Computed values

Calculations on Y2NiGe (P21/m) with r2SCAN meta-GGA yield a Ge 4p electron count per atom (filled states) of 3.3 and a centroid of the occupied Ge 4p PDOS (EF = 0) of -2.39 eV. Calculations on ordered GaSb0.125As0.875 (F-43m) with r2SCAN meta-GGA yield a Ga 4s electron count per atom (filled states) of 1.1, a centre of gravity of the occupied Ga 4s states with respect to the top of the valence band of -7.04 eV, a Ga 4p electron count per atom (filled states) of 1.9, a Sb 5s electron count per atom (filled states) of 1.4, a centre of gravity of the occupied Sb 5s states with respect to the top of the valence band of -9.37 eV and a Sb 5p electron count per atom (filled states) of 3.4. Calculations on Hf2TiNi4Sb4 (I-42m) with r2SCAN meta-GGA yield a Hf 5d electron count per atom (filled states) of 3.2, a centre of gravity of the occupied Hf 5d states with respect to the top of the valence band of -2.73 eV, a Ti 3d electron count per atom (filled states) of 2.9, a centre of gravity of the occupied Ti 3d states with respect to the top of the valence band of -1.80 eV, a Ni 3d electron count per atom (filled states) of 8.9 and a centre of gravity of the occupied Ni 3d states with respect to the top of the valence band of -2.15 eV. Calculations on ScSbO4 (Cmmm) with r2SCAN meta-GGA yield an O 2p electron count per atom (filled states) of 5.0 and a centre of gravity of the occupied O 2p states with respect to the top of the valence band of -2.49 eV. With r²SCAN+rVV10, we obtain for C13H9Cl2N5O2S (P-1) a C 2p electron count per atom (filled states) of 2.8, a centre of gravity of the occupied C 2p states with respect to the top of the valence band of -4.74 eV, a H 1s electron count per atom (filled states) of 0.7, a centre of gravity of the occupied H 1s states with respect to the top of the valence band of -5.86 eV, an O 2p electron count per atom (filled states) of 4.8 and a centre of gravity of the occupied O 2p states with respect to the top of the valence band of -3.32 eV. With r2SCAN meta-GGA, we obtain for Ir2 Rh1 Zr4 (R-3m) a Zr 4d electron count per atom (filled states) of 2.9, a centroid of the occupied Zr 4d PDOS (EF = 0) of -2.90 eV, a Rh 4d electron count per atom (filled states) of 8.3, a centroid of the occupied Rh 4d PDOS (EF = 0) of -3.30 eV, an Ir 5d electron count per atom (filled states) of 7.9 and a centroid of the occupied Ir 5d PDOS (EF = 0) of -3.78 eV. With r2SCAN meta-GGA, we obtain for Cu4 Ge4 La3 (Immm) a La 5d electron count per atom (filled states) of 2.2, a centroid of the occupied La 5d PDOS (EF = 0) of -2.35 eV, a La 4f electron count per atom (filled states) of 0.2, a centroid of the occupied La 4f PDOS (EF = 0) of -1.78 eV, a Cu 3d electron count per atom (filled states) of 9.7 and a centroid of the occupied Cu 3d PDOS (EF = 0) of -3.25 eV. With r2SCAN meta-GGA, we obtain for Ge2 Ni1 Sc6 (P-62m) a Ge 4p electron count per atom (filled states) of 3.5 and a centroid of the occupied Ge 4p PDOS (EF = 0) of -2.27 eV. With r2SCAN meta-GGA, we obtain for Sr4InGa (P-1) a Ga 4p electron count per atom (filled states) of 3.2 and a centroid of the occupied Ga 4p PDOS (EF = 0) of -1.14 eV. Calculations on alpha-gallium with r2SCAN meta-GGA yield a Ga 4s electron count per atom (filled states) of 1.0, a centroid of the occupied Ga 4s PDOS (EF = 0) of -6.32 eV, a Ga 4p electron count per atom (filled states) of 1.9 and a centroid of the occupied Ga 4p PDOS (EF = 0) of -3.86 eV. Calculations on Br6 Li2 Pt1 (P-31m) with r²SCAN+rVV10 yield a Pt 5d electron count per atom (filled states) of 8.3, a centre of gravity of the occupied Pt 5d states with respect to the top of the valence band of -3.39 eV, a Br 4p electron count per atom (filled states) of 5.4 and a centre of gravity of the occupied Br 4p states with respect to the top of the valence band of -1.74 eV. Calculations on B1 Ho1 Rh3 (Pm-3m) with r2SCAN meta-GGA yield a Ho 5d electron count per atom (filled states) of 2.0, a centroid of the occupied Ho 5d PDOS (EF = 0) of -2.68 eV, a Rh 4d electron count per atom (filled states) of 8.3, a centroid of the occupied Rh 4d PDOS (EF = 0) of -2.59 eV, a B 2p electron count per atom (filled states) of 2.4 and a centroid of the occupied B 2p PDOS (EF = 0) of -4.40 eV. Calculations on BiCmV2O8 (I-4m2) with r2SCAN meta-GGA yield a Cm 5f electron count per atom (filled states) of 7.1, an occupied Cm 5f band center relative to the VBM of -0.53 eV, a V 3d electron count per atom (filled states) of 2.9, a centre of gravity of the occupied V 3d states with respect to the top of the valence band of -3.65 eV, an O 2p electron count per atom (filled states) of 4.8 and a centre of gravity of the occupied O 2p states with respect to the top of the valence band of -2.68 eV. With r²SCAN+rVV10, we obtain for BaAg2SnTe4 (I222) a Sn 5p electron count per atom (filled states) of 2.3, a Te 5s electron count per atom (filled states) of 1.8, a centroid of the occupied Te 5s PDOS (EF = 0) of -11.58 eV, a Te 5p electron count per atom (filled states) of 4.7 and a centroid of the occupied Te 5p PDOS (EF = 0) of -2.96 eV. Calculations on Y6In2CO (Fm-3m) with r2SCAN meta-GGA yield a C 2p electron count per atom (filled states) of 3.3, a centroid of the occupied C 2p PDOS (EF = 0) of -2.71 eV, an O 2p electron count per atom (filled states) of 4.9 and a centroid of the occupied O 2p PDOS (EF = 0) of -6.21 eV. Calculations on Ga5 Mo1 Ru6 (Immm) with r2SCAN meta-GGA yield a Mo 4d electron count per atom (filled states) of 4.8, a centroid of the occupied Mo 4d PDOS (EF = 0) of -3.77 eV, a Ru 4d electron count per atom (filled states) of 7.4, a centroid of the occupied Ru 4d PDOS (EF = 0) of -2.36 eV, a Ga 4s electron count per atom (filled states) of 1.0 and a centroid of the occupied Ga 4s PDOS (EF = 0) of -7.61 eV. Calculations on Ga2 Ta1 Zn1 (P4/mmm) with r2SCAN meta-GGA yield a Ta 5d electron count per atom (filled states) of 4.5, a centroid of the occupied Ta 5d PDOS (EF = 0) of -3.18 eV, a Zn 3d electron count per atom (filled states) of 9.9, a centroid of the occupied Zn 3d PDOS (EF = 0) of -8.36 eV, a Ga 4s electron count per atom (filled states) of 1.1 and a centroid of the occupied Ga 4s PDOS (EF = 0) of -7.85 eV. Calculations on Sc(ClO4)2(OH)·H2O (P21/c) with r²SCAN+rVV10 yield a Sc 3d electron count per atom (filled states) of 1.1, a centre of gravity of the occupied Sc 3d states with respect to the top of the valence band of -3.33 eV, a H 1s electron count per atom (filled states) of 0.3, a centre of gravity of the occupied H 1s states with respect to the top of the valence band of -6.52 eV, a Cl 3p electron count per atom (filled states) of 1.4 and a centre of gravity of the occupied Cl 3p states with respect to the top of the valence band of -7.36 eV. With r2SCAN meta-GGA, we obtain for Al6 Cu3 Ni1 (P3m1) a Ni 3d electron count per atom (filled states) of 8.9, a centroid of the occupied Ni 3d PDOS (EF = 0) of -2.93 eV, a Cu 3d electron count per atom (filled states) of 9.7, a centroid of the occupied Cu 3d PDOS (EF = 0) of -4.75 eV, an Al 3p electron count per atom (filled states) of 2.4 and a centroid of the occupied Al 3p PDOS (EF = 0) of -4.38 eV. Calculations on S5 Sb2 Tl4 (Cm) with r²SCAN+rVV10 yield a S 3p electron count per atom (filled states) of 4.6 and a centre of gravity of the occupied S 3p states with respect to the top of the valence band of -2.46 eV. Calculations on Np1 Rb3 Te8 Y3 (R-3m) with r²SCAN+rVV10 yield a Te 5s electron count per atom (filled states) of 1.7, a centre of gravity of the occupied Te 5s states with respect to the top of the valence band of -9.97 eV, a Te 5p electron count per atom (filled states) of 4.7 and a centre of gravity of the occupied Te 5p states with respect to the top of the valence band of -1.57 eV. Calculations on As1 Ni1 V6 (Pm-3) with r2SCAN meta-GGA yield an As 4p electron count per atom (filled states) of 3.8 and a centroid of the occupied As 4p PDOS (EF = 0) of -5.08 eV. With r²SCAN+rVV10, we obtain for C11H13N3O3 (P-1) a C 2p electron count per atom (filled states) of 2.8, a centre of gravity of the occupied C 2p states with respect to the top of the valence band of -4.36 eV, a H 1s electron count per atom (filled states) of 0.6, a centre of gravity of the occupied H 1s states with respect to the top of the valence band of -5.17 eV, an O 2p electron count per atom (filled states) of 4.8 and a centre of gravity of the occupied O 2p states with respect to the top of the valence band of -3.52 eV. Calculations on mercury tetraborate (HgB4O7) (Pmn21) with r2SCAN meta-GGA yield a Hg 5d electron count per atom (filled states) of 10, a centre of gravity of the occupied Hg 5d states with respect to the top of the valence band of -4.71 eV, a B 2p electron count per atom (filled states) of 1.1, a centre of gravity of the occupied B 2p states with respect to the top of the valence band of -6.00 eV, an O 2p electron count per atom (filled states) of 4.9 and a centre of gravity of the occupied O 2p states with respect to the top of the valence band of -3.55 eV. With r²SCAN+U, we obtain for Cu1 O4 Pt1 Zn1 (Imma) an O 2p electron count per atom (filled states) of 5.1 and a centre of gravity of the occupied O 2p states with respect to the top of the valence band of -4.04 eV. With r²SCAN+rVV10, we obtain for Cs6AgAu2Br3 (C2/m) a Br 4p electron count per atom (filled states) of 5.8 and a centre of gravity of the occupied Br 4p states with respect to the top of the valence band of -2.59 eV. Calculations on KGeTaS5 (P-1) with r2SCAN meta-GGA yield a K 3p electron count per atom (filled states) of 6.0, a centre of gravity of the occupied K 3p states with respect to the top of the valence band of -13.00 eV, a Ge 4s electron count per atom (filled states) of 1.2, a centre of gravity of the occupied Ge 4s states with respect to the top of the valence band of -9.61 eV, a Ge 4p electron count per atom (filled states) of 2.2 and a Ta 5d electron count per atom (filled states) of 3.5. With r2SCAN meta-GGA, we obtain for La2 Mg3 Sn4 (Cmce) a Sn 5p electron count per atom (filled states) of 3.3 and a centroid of the occupied Sn 5p PDOS (EF = 0) of -2.01 eV. Calculations on Ir1 O12 P3 Ta1 (P1) with r2SCAN meta-GGA yield an O 2p electron count per atom (filled states) of 5.0 and a centre of gravity of the occupied O 2p states with respect to the top of the valence band of -4.65 eV. Calculations on Pt3 S16 Ta4 (C2/m) with r²SCAN+rVV10 yield a Pt 5d electron count per atom (filled states) of 8.2, a centroid of the occupied Pt 5d PDOS (EF = 0) of -4.69 eV, a Ta 5d electron count per atom (filled states) of 3.6, a S 3p electron count per atom (filled states) of 4.4 and a centroid of the occupied S 3p PDOS (EF = 0) of -3.70 eV. Calculations on Ir1 Mn3 (P4/mmm) with r2SCAN meta-GGA yield a Mn 3d electron count per atom (filled states) of 5.6, a centroid of the occupied Mn 3d PDOS (EF = 0) of -3.26 eV, an Ir 5d electron count per atom (filled states) of 8.2 and a centroid of the occupied Ir 5d PDOS (EF = 0) of -3.11 eV. With r²SCAN+rVV10, we obtain for CsGdS2 (P63/mmc) a Cs 5p electron count per atom (filled states) of 5.9, a centre of gravity of the occupied Cs 5p states with respect to the top of the valence band of -7.85 eV, a Gd 5d electron count per atom (filled states) of 1.8, a Gd 4f electron count per atom (filled states) of 7.1, a centre of gravity of the occupied Gd 4f states with respect to the top of the valence band of -3.70 eV and a S 3p electron count per atom (filled states) of 4.9.